DFT-HSE06 gives Ba₂In₃GaO₈ (P3, #143) a V/N of 19 Å³ per atom.
DFT-r2SCAN predicts that Nb₃O₇F (Cmmm, #65) has a shortest Nb–O bond length of 1.90 Å and a shortest Nb–F bond length of 1.96 Å.
DFT-HSE06 gives Ca₂TiO₄ (Fddd, #70) a clamped-ion dielectric permittivity ε(∞) of 3.23, an optical refractive index of 1.80, a n_max − n_min of 0.054, an optical reflectivity at photon energies below E_g of 0.081 and an electronic dipole polarizability of 10.2 Å³ per formula unit.
DFT-HSE06 predicts that the (0 0 1) surface of Y(SeO₃)F (P2₁/m, #11) (YF termination above 2 O, from the bulk band edges) has a surface IP of 6.6 eV.
DFT-r2SCAN gives the (1 0 1) surface of alpha-BiTaO₄ a surface semilocal IP of 6.01 eV and a surface electron affinity E_ea calculated with a semilocal XC functional of 2.47 eV.
DFT-r2SCAN gives Nb5Fe4Si4 (I4/m) a mean Bader effective charge Q_B of Nb of 0.87 e, a mean Bader effective charge Q_B of Fe of -0.04 e and a mean Bader effective charge Q_B of Si of -1.06 e.
DFT-r2SCAN gives V2Mo4Ga3C3 (C2/c) a theoretical band gap of 0.0 eV.
DFT (LDA) predicts that YZrB4 (Immm) has a DOS near E_F (about ±0.2 eV) of 0.220 states/eV per atom.
DFT-PBEsol gives Ag₂ZnGeSe₃Te (Amm2, #38) a theoretical band gap of 0.0 eV.
DFT-HSE06 predicts that CsRbCdF₄ (I4mm, #107) has a theoretical band gap of 6.0 eV.
DFT-PBEsol gives Co7Ag (Fm-3m) a lowest zone-center optical phonon frequency (negative if imaginary) of 91.62 cm-1.
HSE06+BSE predicts that Li3TaO4 (C2/m) (-1% biaxial strain in the (001) plane) has a lowest direct exciton binding energy of 1.012 eV and a refractive index at 589 nm including excitonic effects of 2.076.
DFT-r2SCAN predicts that MgRh₂ (P6₃/mmc, #194) has an energy width ΔE of the hyperbolic window of 0.00 eV and an average interband ε₂ between 800 and 2500 nm of 47.
r2SCAN with HSE06 band edges predicts that F on O's site in clinopyroxene MgGeO3 (C2/c) (site 8f at 0.12 0.26 0.12) has an E(0/+) - E_VBM of 3.73 eV, an E_CBM - E(0/+) of 0.86 eV, an E(-/0) - E_VBM of 3.76 eV and an E_CBM - E(-/0) of 0.83 eV.
r2SCAN+rVV10 gives a-Si₃₀.₇Ge₂.₇O₆₆.₇ (remark: a learned potential made the glass; the cells have voids) a minimum thermal conductivity at 300 K (Cahill-Pohl model) of 1.0 W/(m·K), a high-temperature k_min from the Cahill model of 1.2 W/(m·K), a longitudinal acoustic (LA) sound velocity v_LA of 5.88 km/s and a transverse elastic wave velocity of 3.56 km/s.
DFT-r2SCAN gives Sr₂NiIr₃Sb₄ (P4̄m2, #115) a real relative permittivity (n² − k²) at 633 nm of -2.9 and an imaginary part of the dielectric constant at a wavelength of 633 nm of 9.6.
r2SCAN+rVV10 gives a-Hf₂₅.₃Ge₈O₆₆.₇ (remark: a learned potential made the glass) a dens. of 7.96 g cm⁻³.
DFT-r2SCAN gives diffusion of interstitial Si in bixbyite In₂O₃ (Ia3̄, #206) (q=+4) a three-dimensional migration energy of 2.34 eV.
r2SCAN+rVV10 predicts that hexagonal antiperovskite LiBa₃N has a formation enthalpy of -0.4 eV/atom.
WC predicts that InPO₂S₂ (P1, #1) has a V/N of 20 Å³ per atom.
DFT-HSE06 predicts that Li₂PbSnCl₈ (P1̄, #2) has a theoretical E_g (direct) of 3.66 eV, a theoretical band gap including spin-orbit coupling of 3.50 eV and a theoretical lowest direct energy gap with spin–orbit effects of 3.64 eV.
DFT-r2SCAN predicts that LaNi₂AsP (P4/nmm, #129) has a V/N of 16 Å³ per atom.
DFT-r2SCAN predicts that Zr₄SbAs₂P (P6̄m2, #187) has a modulus of rigidity (G) of 68.9 GPa, a Young's modulus E of 174 GPa, a ν of 0.26, a mass per unit volume of 6.59 g cm⁻³, an inverse volume compressibility of 122 GPa and a universal anisotropy factor A_U of 0.83.
DFT-HSE06 predicts that a H interstitial defect (Hᵢ) in AgMg₂AlSe₄ (I4̄2m, #121) has an E(-/+) - E_VBM of 1.74 eV and an E_CBM - E(-/+) of 1.17 eV.
r2SCAN + spin-orbit coupling gives FePd₅Au₄ (P4/mmm, #123) a magnetocrystalline anisotropy constant of -0.82 MJ/m³ and an anisotropy energy E_ani of -0.80 meV per magnetic atom.
DFT-r2SCAN gives Ra₂AgF₆ (Cmce, #64) a silver 4d occupation number per atom of 9.3, a band center ε_4d − E_VBM of occupied Ag states of -2.73 eV, a fluorine 2p occupation number per atom of 5.8 and a band center ε_2p − E_VBM of occupied F states of -2.86 eV.
DFT-r2SCAN predicts that La₄FeZn₃ (P4/mmm, #123) has a cohesive energy (E_coh) of 3.24 eV/atom and a mass per unit volume of 6.43 g cm⁻³.
DFT-r2SCAN predicts that LaMoO4F (P21/c) has a m_e* at 7° from [101̄] of 2.9 m0, a m_e* at 8° from [101] of 3.0 m0 and an electron effective mass along [010] of 39 m0.
DFT-HSE06 gives the (112̄0) surface of YMnC₂ (P6₃/mmc, #194) (slab thickness = 6.7 Å) (remark: doubtful: the result may have an error that comes from the set-up or the analysis) a largest atomic spin magnetic moment of 3.134 μB.
DFT-r2SCAN gives ZnCd3S2Te2 (Fmm2) a V/N of 28 Å³ per atom.
DFT-r2SCAN gives IrZnIn (Imma) a theoretical band gap of 0.0 eV.
DFT-HSE06 predicts that Na₆NpO₆ (R3̄, #148) has a theoretical E_g (direct) of 4.38 eV.